DFT results

[r²SCAN] Re2Os7Pt [P-6m2]: TD-DFT reflectivity R at λ = 58.4 nm = 42.3 %, TD-DFT reflectivity R at λ = 30.4 nm = 1.33 %, 1/α at 58.4 nm (TDDFT) = 3.5 nm, 1/α at 30.4 nm (TDDFT) = 21.1 nm